Within r²SCAN, tetragonal SrPtAs (space group I4₁md, tetragonal) is found to have a cell volume (12 atoms) of 278.3 Å³. Within r²SCAN, CsFeIO6 (space group P312) is found to have a cell volume (Z = 1) of 151.7 Å³ and a volume per atom of 16.85 Å³. Within GGA-PBEsol, SrRu2As2 (space group I4/mmm) is found to have a cell volume of 190.4 Å³ and a number of formula units Z of 2. Within r²SCAN+rVV10, hexagonal NaTiW₃Si₈N₁₆ (space group P-6m2, hexagonal) is found to have a cell volume (29 atoms) of 322.8 Å³. Within r²SCAN+D3(BJ), orthorhombic magnesium silicon nitride (space group Pna2₁, orthorhombic) is found to have a cell volume of 167.4 Å³, a number of formula units Z of 4 and a volume per atom of 10.46 Å³. Within r²SCAN+rVV10, monoclinic SrLaO₂At (space group P2₁/m, monoclinic) is found to have a cell volume (Z = 2) of 264.1 Å³. Within r²SCAN+rVV10, tetragonal Sr₂Sb (space group I4/mmm, tetragonal) is found to have a cell volume of 446.2 Å³ and a number of formula units Z of 4. Within PET-OMat-S (machine-learned potential), SnGe3Si9C (space group Cm) is found to have a cell volume of 562.0 Å³, a number of formula units Z of 2 and a volume per atom of 20.07 Å³. AgAl5S8 (space group F-43m) was studied in PBE+D3(BJ), where its cell volume equals 1018 Å³ and its number of atoms in the cell equals 56. Within GGA-PBE, orthorhombic Ba₃Mg₂Hf₃Sb₁₀ (space group Amm2, orthorhombic) is found to have a cell volume (Z = 2) of 1020 Å³ and a volume per atom of 28.32 Å³. Within r²SCAN, cubic Lu₃Os₄Si₁₃ (space group Pm-3n, cubic) is found to have a cell volume of 662.8 Å³ and a number of formula units Z of 2.